{"compound": "YAl3Se6", "space_group": "P-31c", "method": "DFT-r2SCAN", "K_0 [GPa]": 13}
{"compound": "In2Al2SbAs3", "space_group": "Cmmm", "method": "PET-MAD-S 1.6 (machine-learned potential)", "K_0 [GPa]": 71}
{"compound": "ZrRu₃B₂", "space_group": "P6/mmm, No. 191", "method": "DFT-r2SCAN", "K_0 [GPa]": 267}
{"compound": "RbAuI₆", "space_group": "P1̄, No. 2", "method": "r2SCAN+rVV10", "K_0 [GPa]": 11}
{"compound": "NiRuS₄", "space_group": "P2₁/c, No. 14", "method": "DFT-r2SCAN", "K_0 [GPa]": 130}
{"compound": "Ca2MnIrO6", "space_group": "P21/c", "method": "r2SCAN+U", "K_0 [GPa]": 137}
{"compound": "Hf2Pt3Au3", "space_group": "R32", "method": "DFT-r2SCAN", "K_0 [GPa]": 200}
{"compound": "Cr3GaC", "space_group": "Pm-3m", "method": "DFT-r2SCAN", "K_0 [GPa]": 144}
{"compound": "Sc5HfN5", "space_group": "C2/m", "method": "r2SCAN+rVV10", "K_0 [GPa]": 196}
{"compound": "Co2RhS4", "space_group": "Imma", "method": "DFT-r2SCAN", "K_0 [GPa]": 106}
{"compound": "C7H14N2O4", "space_group": "P-1", "method": "r2SCAN+rVV10", "K_0 [GPa]": 17}
{"compound": "LiScC", "space_group": "F-43m", "method": "PET-OMAD-S+D3(BJ) (machine-learned potential)", "K_0 [GPa]": 117}